When H3SBr in R3m (-3% uniaxial strain along [1-100]) is calculated with HSE06+BSE, the E_b^exc of the direct-exciton ground state is 0.827 eV, the lowest dipole-allowed exciton energy is 4.974 eV and the n at 589 nm including e–h interaction is 2.188.

When AlKSe2O8 in P-3m1, No. 164 (at 8 GPa) is calculated with HSE06+BSE, the E_b^exc of the direct-exciton ground state is 1.722 eV, the reflectance R at λ = 589 nm is 7.030 % and the 589 nm refractive index is 1.722.

When SrBa2B2O6 in C2/m, No. 12 is calculated with HSE06+BSE, the E_b^exc of the direct-exciton ground state is 0.791 eV and the n at 589 nm including e–h interaction is 1.842.

In experiments on AlF3 (R-3c), the refractive index is 1.376. We ran G0W0+BSE on alpha-AlF3 and found that its E_b^exc of the direct-exciton ground state is 1.925 eV, its lowest dipole-allowed exciton energy is 11.22 eV and its n at 589 nm including e–h interaction is 1.355.

When NaSO4 in P-1, No. 2 is calculated with HSE06+BSE, the E_b^exc of the direct-exciton ground state is 4.413 eV, the lowest dipole-allowed exciton energy is 5.659 eV and the onset energy of strong light absorption (abs. coeff. 10/μm) is 5.526 eV.

When vacancy-ordered double perovskite Cs2SnCl6 in Fm-3m is calculated with HSE06+BSE, the E_b^exc of the direct-exciton ground state is 1.491 eV and the lowest dipole-allowed exciton energy is 3.091 eV.

We ran HSE06+BSE on CaCdF4 in P4/mmm and found that its E_b^exc of the direct-exciton ground state is 1.128 eV and its n at 589 nm including e–h interaction is 1.610.

When MnCaCl4 in P2/m, No. 10 is calculated with HSE06+BSE, the E_b^exc of the direct-exciton ground state is 1.177 eV, the lowest dipole-allowed exciton energy is 5.058 eV and the n at 589 nm including e–h interaction is 1.773.

We ran HSE06+BSE on SiCl4 in I-43m and found that its E_b^exc of the direct-exciton ground state is 3.083 eV, its lowest dipole-allowed exciton energy is 5.439 eV and its n at 589 nm including e–h interaction is 1.619.

We ran HSE06+BSE on RuLuNaH6 in F-43m, No. 216 (remark: doubtful) and found that its E_b^exc of the direct-exciton ground state is 0.536 eV and its n at 589 nm including e–h interaction is 2.469.

When Al2Ti2O7 in C2/c (+2.25% uniaxial strain along [001], other dimensions held) is calculated with HSE06+BSE, the E_b^exc of the direct-exciton ground state is 1.494 eV, the lowest dipole-allowed exciton energy is 3.869 eV and the n at 589 nm including e–h interaction is 2.025.

We ran HSE06+BSE on ULa6O12 in R-3, No. 148 (remark: doubtful) and found that its E_b^exc of the direct-exciton ground state is 1.208 eV.

When MnCs2Br4 in I4/mmm, No. 139 is calculated with HSE06+BSE (remark: not the ground state), the E_b^exc of the direct-exciton ground state is 1.376 eV, the lowest dipole-allowed exciton energy is 3.871 eV and the n at 589 nm including e–h interaction is 1.824.

When monoclinic NbAlO4 is calculated with HSE06+BSE, the E_b^exc of the direct-exciton ground state is 1.081 eV, the lowest dipole-allowed exciton energy is 4.431 eV and the n at 589 nm including e–h interaction is 2.084.

Experiment gives CO2 (solid, Pa-3) at ambient pressure a refractive index of 1.41 (at 589 nm). When CO2 in Pbcn, No. 60 (at 1.5 GPa) is calculated with HSE06+BSE, the E_b^exc of the direct-exciton ground state is 4.192 eV and the n at 589 nm including e–h interaction is 1.554.

We ran G0W0+BSE on HfK2Cl2I4 in C2/m, No. 12 (-2.4% uniaxial strain along [001]) and found that its E_b^exc of the direct-exciton ground state is 0.964 eV, its lowest dipole-allowed exciton energy is 3.532 eV and its n at 589 nm including e–h interaction is 1.988.